DFT results

We ran r2SCAN+rVV10, harmonic on SnThLiP₃ (space group #164) and found that its edge wavenumber ratio ν_high/ν_low for the first gap in the r2SCAN lattice vibration spectrum (1 in the absence of a gap) is 1.13, its zero-point energy EZP from r2SCAN phonons is 39.9 meV atom⁻¹ and its phonon entropy at 298 K calculated with r2SCAN is 177.0 J/(mol K).